Simulation summary

CrB-type NiB(110) on top of trigonal Er₂O₂Se(011̄1) was studied in r²SCAN+rVV10 (remark: this method failed a lab check: work of separation), where its work of separation W_sep equals 1.36 J/m2.
Within r²SCAN+rVV10, CuZn(110) on PbF₂(111) (remark: this method failed a lab check: a work of adhesion's change between two substrates) is found to have a work of separation W_sep of 0.58 J/m2, a work of adhesion Wad (at most 2γ_metal) of 0.58 J/m2 and a θc of 130 deg.
Within r²SCAN+rVV10, cubic ScPd₃(100) on top of trigonal CaMg₂Sb₂(0001) (remark: this method failed a lab check: work of separation) is found to have a work of separation W_sep of 2.08 J/m2.
Within r²SCAN+rVV10, cubic BaTe(100) on top of cubic GeTe(111) is found to have a work of separation W_sep of 0.446 J/m2, a minimum atom–atom distance between film and substrate of 2.87 angstrom and an interface dipole Δ of -0.935 eV.
bcc W(100) on top of tetragonal KAlF₄(001) was studied in r²SCAN+rVV10 (remark: this method failed a lab check: work of separation), where its work of separation W_sep equals 0.188 J/m2.
cubic NbC(100) on top of C49 ZrSi₂(010) was studied in r²SCAN+rVV10, where its work of separation W_sep equals 2.56 J/m2 and its minimum atom–atom distance between film and substrate equals 2.30 angstrom.
Within r²SCAN+rVV10, tetragonal AlInP₂(001) [zincblende (100)] on top of orthorhombic LaYO₃(100) is found to have a work of separation W_sep of 0.95 J/m2, a minimum atom–atom distance between film and substrate of 2.11 angstrom and an interface dipole Δ of 1.19 eV.
orthorhombic GdAlO₃(100) on top of tetragonal LaOF(100) was studied in r²SCAN+rVV10, where its work of separation W_sep equals 1.11 J/m2, its minimum atom–atom distance between film and substrate equals 2.18 angstrom and its interface dipole Δ equals 0.858 eV.
Within r²SCAN+rVV10, fcc Au(111) on top of fluorite CaF₂(111) (remark: this method failed a lab check: work of separation) is found to have a work of separation W_sep of 0.43 J/m2.
cubic SrF₂(111) on top of trigonal Ge₂Sb₂Te₅(0001) was studied in r²SCAN+rVV10, where its work of separation W_sep equals 0.249 J/m2, its minimum atom–atom distance between film and substrate equals 3.63 angstrom and its interface dipole Δ equals 0.0990 eV.
Within r²SCAN+rVV10, Fm-3m Al(100) on P4/nmm BiOBr(001) (remark: this method failed a lab check: work of separation) is found to have a work of separation W_sep of 0.267 J/m2.
monoclinic Nb₂Se(001) on top of trigonal La₂O₃(0001) was studied in r²SCAN+rVV10 (remark: this method failed a lab check: work of separation), where its work of separation W_sep equals 0.96 J/m2.